First-principles data

When FeCuZn6 in P4/mmm is calculated with r2SCAN+rVV10 (remark: not the ground state), the magnetic moment is 2.26 μB/formula unit. When kagome FeGe is calculated with r²SCAN, the magnetic moment is 0.00 μB per formula unit. When Ta3AuC2 in P-3m1 is calculated with PBEsol, the magnetic moment per formula unit is 0.00 μB. We ran PBEsol on CrHfPt6 in P4/mmm (remark: another spin order may be lower) and found that its magnetic moment is 2.84 μB/formula unit. We ran r2SCAN+rVV10 on SnWO4 in P2_1/c and found that its total magnetic moment is 0.00 μB per formula unit. We ran r²SCAN on double perovskite Ba2YbRuO6 and found that its net moment is 0.00 μB per formula unit. When GaGeSe in P63mc is calculated with r2SCAN+rVV10, the total magnetic moment per formula unit is 0.00 μB. We ran r2SCAN+rVV10 on ZnNpBr6 in P-31m and found that its net moment per formula unit is 0.00 μB. When Ni8Te in I4/mmm is calculated with vdW-DF2, the net moment is 1.36 μB/formula unit. When Rb2CuSbBr6 in I4/m is calculated with HSEsol, the net magnetic moment per formula unit is 0.00 μB. We ran r2SCAN+U on Ba3La2Fe3O12 in P1 and found that its total magnetic moment is 12.0 μB per formula unit. We ran r2SCAN+rVV10 on Cs2Np2SeS3 in P3m1 and found that its net magnetic moment is 8.0 μB per formula unit. We ran PBE on Ni12B6Sb in R-3m and found that its net moment is 0.00 μB per formula unit. When Ca4NH5 in R-3m is calculated with r2SCAN+rVV10, the total magnetic moment is 0.00 μB/formula unit. We ran r²SCAN on MgRh2In in Fm-3m and found that its magnetic moment is 0.00 μB per formula unit. When Fe4Pt3Ni in I4/mmm is calculated with SOGGA11 (remark: another spin order may be lower), the magnetic moment is 12.74 μB per formula unit. We ran PBEsol on NdAlSi2 in P-3m1 (remark: another spin order may be lower) and found that its net moment is 3.40 μB per formula unit. We ran MS1 on Pt2Ni3 in Pm and found that its total spin moment is 3.38 μB per formula unit. We ran PBEsol on WCo5 in P-62m and found that its magnetic moment is 3.65 μB per formula unit. We ran r2SCAN+rVV10 on Sr4In2N in I4_1/amd and found that its net moment is 0.00 μB/formula unit. We ran HSEsol on spinel CdCr2S4 and found that its total magnetic moment per formula unit is 6.00 μB. We ran r²SCAN on LiPSe3 in C2/m and found that its total spin moment is 0.00 μB per formula unit. When Ti4Mn in R-3c is calculated with r²SCAN, the net magnetic moment per formula unit is 0.83 μB. We ran r²SCAN on Ta7IrGa2 in P2/m and found that its net magnetic moment is 0.00 μB/formula unit. When ZnSe in P4/nmm is calculated with optB86b-vdW, the magnetic moment per formula unit is 0.00 μB. We ran HSE06 on MnCoAl4 in P4/mmm (remark: another spin order may be lower) and found that its total spin moment is 1.60 μB per formula unit. When SrCuZn2F8 in Cmmm is calculated with r2SCAN+U, the total magnetic moment is 1.00 μB/formula unit. When Mn5FeSn2 in Amm2 is calculated with r²SCAN (remark: another spin order may be lower), the net moment is 21.26 μB/formula unit. We ran r2SCAN+rVV10 on PtSc2S4 in Immm and found that its total magnetic moment is 0.00 μB/formula unit. When LaAg5In2 in P2_1/m is calculated with r²SCAN, the magnetic moment is 0.00 μB per formula unit. When MoWFe2Ga4Ge4 in I-42m is calculated with PBEsol (remark: another spin order may be lower), the net moment is 4.67 μB/formula unit. When Fe4STe3 in Pmm2 is calculated with r²SCAN (remark: another spin order may be lower), the net moment is 9.88 μB/formula unit.